DFT results

- Fe2Ba2OSe2F2 [I4/mmm, No. 139]: r2SCAN hole mass (in the ab plane) 4.4 m_e
- NbInBa2O6 [Fm-3m, No. 225], valence-band holes: HSE06 with spin–orbit coupling Seebeck coefficient at 900 K (doping 1e+18 per cm³) 871 μV/K, Seebeck coefficient at 900 K (doping 1e+19 per cm³) 672 μV/K, Seebeck coefficient at 900 K (doping 1e+20 per cm³) 474 μV/K, Seebeck coefficient at 900 K (doping 1e+21 per cm³) 278 μV/K
- CsKMgPb [P21/m]: HSE06 calculated widest gap near the Fermi level 0.398 eV, calculated gap between filled and empty levels 0.398 eV
- Ba2MgUO6 [Fm-3m]: r2SCAN (remark: has imaginary modes) highest polar longitudinal frequency 676 cm-1